DFT results

Task: estimate the r2SCAN+U result for CoCrB2O6 in #13 (remark: without scattering by spins).
Answer: a-axis lattice thermal conductivity κ_lat at 300 K (r2SCAN+U, phonon BTE) 39.20 W/m-K, b-axis lattice thermal conductivity κl at T = 300 K from Boltzmann transport theory at the r²SCAN+U level 41.12 W/m-K, κL along c at 300 K (r2SCAN+U, phonon BTE) 34.81 W/m-K, largest principal value of the r2SCAN+U BTE lattice thermal conductivity tensor at 300 K 41.12 W/m-K and r2SCAN+U BTE mean phonon thermal conductivity at 300 K neglecting phonon-isotope scattering 38.68 W/m-K